{"formula": "Zr3Ni2In3", "sg": "P-62m", "xc": "DFT (r2SCAN)", "L*": 79, "CIE a*": -3, "CIELAB b* (+ yellow, − blue)": 4, "CIE 1976 a,b chroma": 5}
{"formula": "NaMn2CrF8", "sg": "Cmmm", "xc": "hybrid DFT (HSE06)", "highest Mn on-site moment magnitude within atom-centered spheres [μB]": 4.23, "highest Cr on-site moment magnitude within atom-centered spheres [μB]": 2.47}
{"formula": "NbV3O10", "sg": "P-4m2", "case": "valence-band holes", "xc": "r2SCAN + SOC", "absolute Seebeck coefficient S(T = 300 K) at doping level N = 1e+18 cm⁻³ [uV/K]": 605, "absolute Seebeck coefficient S(T = 300 K) at doping level N = 1e+19 cm⁻³ [uV/K]": 408, "absolute Seebeck coefficient S(T = 300 K) at doping level N = 1e+20 cm⁻³ [uV/K]": 217, "absolute Seebeck coefficient S(T = 300 K) at doping level N = 1e+21 cm⁻³ [uV/K]": 71}
{"formula": "non-crystalline Se-Te-As (33 at.% Te and 26 at.% As, balance Se)", "xc": "r2SCAN+rVV10", "remark": "a learned potential made the glass", "average Born effective charge of As [e]": 1.71, "average Born effective charge of Se [e]": -1.34, "average Born effective charge of Te [e]": 0.32}
{"formula": "titanyl fluoride (TiOF2)", "sg": "Cmmm", "case": "in the NbOF2 lattice", "xc": "MACE-MPA-0 (machine-learned potential)", "shear modulus (VRH average) [GPa]": 47.86, "Young's modulus E in the Hill approximation [GPa]": 112.5, "Poisson's ratio (Hill)": 0.175, "longitudinal acoustic velocity (polycrystalline average) [km s⁻¹]": 7.044, "shear sound speed (polycrystalline) [km s⁻¹]": 4.422, "θD from elastic constants [K]": 560.8}
{"formula": "ScTi", "sg": "Pbcm", "case": "no spin", "xc": "r2SCAN+rVV10", "formation energy from the elements [eV per atom]": 0.06}
{"formula": "Ir2In2B", "sg": "Immm", "xc": "DFT (r2SCAN)", "Ir-5d N(EF) per eV per Ir atom": 0.37, "In-5s N(EF) per eV per In atom": 0.072, "In-5p N(EF) per eV per In atom": 0.17, "B-2p N(EF) per eV per B atom": 0.077}
{"formula": "Mg2Pd3Pt", "sg": "Cmmm", "xc": "DFT (r2SCAN)", "C44 [GPa]": 61.6, "C55 [GPa]": 83.5, "C66 [GPa]": 74.5}
{"formula": "CsSbI6", "sg": "R-3m", "xc": "PET-OMat-S (machine-learned potential)", "shear modulus (VRH average) [GPa]": 4.40, "Young's modulus E in the Hill approximation [GPa]": 11.33, "Poisson's ratio (Hill)": 0.288, "longitudinal acoustic velocity (polycrystalline average) [km s⁻¹]": 1.822, "shear sound speed (polycrystalline) [km s⁻¹]": 0.994, "θD from elastic constants [K]": 91.20}
{"formula": "RhAsS", "sg": "Pca21", "case": "(001) surface, ending in S over Rh", "xc": "DFT (r2SCAN)", "workfunction [eV]": 4.96}
{"formula": "Hg3Se2S", "sg": "Cmc21", "xc": "r2SCAN+rVV10", "formation energy from the elements [eV per atom]": -0.21}
{"formula": "SrWO4", "sg": "P4/nbm", "case": "Li on Sr's site", "xc": "hybrid DFT (HSE06)", "(1-/1+) transition level above the valence band [eV]": 1.25, "(1-/1+) transition level below the conduction band [eV]": 4.09}
{"formula": "LaZn3As3", "sg": "P63/m", "xc": "r2SCAN+rVV10 shifted to the HSE06 gap", "refractive index in the long-wavelength limit": 3.50, "ion-clamped dielectric constant": 12.3, "589 nm refractive index": 4.11, "zero-frequency electronic birefringence Δn(0)": 0.109, "birefringence value (Δn) at λ = 589 nm": 0.451, "optical absorption edge at 1 μm⁻¹ (direct transitions only) [eV]": 1.25}
{"formula": "NaZn2GaO4", "sg": "I-42m", "xc": "DFT (r2SCAN)", "electron DOS effective mass [m0]": 0.28, "effective density of states in the conduction band at 300 K [cm^-3]": 3.6e+18, "gap to the next-higher conduction band [eV]": 4.25, "effective hole mass [m0]": 1.5, "DOS effective mass m*_DOS (holes) [m0]": 1.5, "300 K effective density of valence-band states NV [cm^-3]": 4.7e+19}
{"formula": "film of tetragonal Sn(110) on face-centered cubic Ag(100), fit 3", "xc": "r2SCAN+rVV10", "interface separation energy [J/m^2]": 1.58, "shortest distance across the interface [Å]": 2.68, "junction contact potential [eV]": 0.251}
{"formula": "copper cobalt sulfide (CuCo2S4)", "sg": "Fd-3m", "case": "(111) slab, terminated by a half layer of Co, with Cu beneath", "xc": "DFT (r2SCAN)", "outward displacement of the outermost Co atoms relative to the slab centre [Å]": -0.27}
{"formula": "CdAlSbTe", "sg": "R3m", "case": "Cr on Al's site", "xc": "r2SCAN+rVV10 with HSE06 band edges", "(0/1+) donor level above the valence band [eV]": 0.13, "(0/1+) donor level below the conduction band [eV]": 1.65, "(1-/0) acceptor level above the valence band [eV]": 0.85, "(1-/0) acceptor level below the conduction band [eV]": 0.93, "(2-/1-) double acceptor level above the valence band [eV]": 1.56, "(2-/1-) double acceptor level below the conduction band [eV]": 0.22}
{"formula": "CuAuS", "sg": "Cmcm", "xc": "DFT (r2SCAN)", "electron polaron coupling constant α": 0.324, "electron-polaron binding energy Eb [meV]": 5.0, "m*_pol (electron) [m0]": 0.30, "hole Fröhlich parameter αh": 0.673, "hole polaron binding energy [meV]": 11, "polaron effective mass mp* (holes) [m0]": 1.3}
{"formula": "NiGaCr4Se8", "sg": "F-43m", "xc": "DFT (r2SCAN)", "Pugh's ductility index (B/G)": 2.02, "longitudinal elastic wave velocity (vl) [km s⁻¹]": 4.75, "transverse wave speed cT [km s⁻¹]": 2.59, "mean sound velocity vm [km s⁻¹]": 2.89, "θ_Debye [K]": 315, "theoretical minimum κL [W/mK]": 0.74}
{"formula": "KAgO", "sg": "I4/mmm", "case": "fluorine at the oxygen position", "xc": "r2SCAN with HSE06 band edges", "(0/1+) donor level above the valence band [eV]": 1.92, "(0/1+) donor level below the conduction band [eV]": 1.02, "(1-/0) acceptor level above the valence band [eV]": 2.32, "(1-/0) acceptor level below the conduction band [eV]": 0.62}
{"formula": "Ti3IrAl2N", "sg": "Fd-3m", "xc": "DFT (r2SCAN)", "electronic DOS at the Fermi energy [per eV per atom]": 0.47}
{"formula": "AlB2-type tantalum diboride", "case": "gold at the tantalum position, 1 in every 24 substituted", "xc": "r2SCAN+SOC", "DOS within ~0.4 eV of EF [states/eV per atom]": 0.292}
{"formula": "Sr3AsBi", "sg": "Pmmn", "xc": "DFT (r2SCAN)", "remark": "without LO-TO splitting", "top zone-centre optical mode [cm^-1]": 164}
{"formula": "BaHgPaCl6", "sg": "P-31c", "xc": "r2SCAN+rVV10", "distance to the convex hull [meV atom⁻¹]": 146, "cohesive energy [eV per atom]": 4.11, "mass density [g/cm3]": 3.87, "formation energy with SOC [eV per atom]": -2.127}
{"formula": "BaZrMoN4", "sg": "P21/m", "xc": "DFT (r2SCAN)", "electron DOS effective mass [m0]": 1.7, "effective density of states in the conduction band at 300 K [cm^-3]": 5.6e+19, "gap to the next-higher conduction band [eV]": 0.29, "effective hole mass [m0]": 1.7, "DOS effective mass m*_DOS (holes) [m0]": 4.1, "300 K effective density of valence-band states NV [cm^-3]": 2.1e+20}
{"formula": "SrCaU2O8", "sg": "C2/m", "xc": "hybrid DFT (HSE06)", "calculated band gap [eV]": 3.65}
{"formula": "V6W5Mn", "sg": "Immm", "xc": "DFT (r2SCAN)", "net spin moment [Bohr magnetons per atom]": 0.00}
{"formula": "film of pyrite-type PdSb2(111) on cubic Mg2Sn(111)", "xc": "r2SCAN+rVV10", "shortest distance across the interface [Å]": 2.59}
{"formula": "In5GaP5As", "sg": "P3m1", "case": "-2% isotropic strain within the (11-20) plane", "xc": "DFT (r2SCAN)", "average volume per atom [Å^3/atom]": 24.6}
{"formula": "Ag4SbSe", "sg": "P4/mmm", "xc": "DFT (r2SCAN)", "closest Ag–Se contact distance [Å]": 2.80, "closest Ag–Sb contact distance [Å]": 2.84}
{"formula": "MnFePtAl", "sg": "F-43m", "xc": "DFT (r2SCAN)", "remark": "doubtful: the run may have ended in a false, metastable or unconverged electronic or spin state", "lowest optical-branch frequency at the BZ center (negative for an imaginary mode) [cm^-1]": -275.6}
{"formula": "Sr2MnSi2O7", "sg": "P-421m", "xc": "r2SCAN+U and HSE06", "highest polar LO phonon frequency [cm^-1]": 1068}